ilmenite magnesium titanate | HSE06+D3 | conventional cell volume (hexagonal axes): 297.3 Å³ | number of atoms in the cell: 30